Simulation summary

terlinguaite (Hg$_{2}$OCl); r²SCAN; root-mean-square displacement of chlorine atoms along a at 298 K: 0.126 Å; root mean square displacement (RMSD) of Cl along the crystallographic b axis at 298 K: 0.173 Å; square root of the c-axis mean-square displacement (MSD) of Cl at 298 K: 0.123 Å